AgRb₂Cl₇ (C2/m, no. 12); r²SCAN+rVV10; density of states effective mass for electrons 2.9 m₀; effective density of states at the conduction band edge at 300 K 1.2e+20 cm^-3; energy separation to the next conduction band 1.96 eV; mh* 2.0 m₀; density of states effective mass of holes 2.4 m₀; effective DOS Nv (T = 300 K) 9.5e+19 cm^-3
IrBa₂Rb₂O₆ (C2/m, no. 12); r2SCAN; density of states effective mass for electrons 9.6 m₀; effective density of states at the conduction band edge at 300 K 7.4e+20 cm^-3; gap to the next-higher conduction band in the same spin channel 0.02 eV; mh* 6.2 m₀; density of states effective mass of holes 7.9 m₀; effective DOS Nv (T = 300 K) 5.6e+20 cm^-3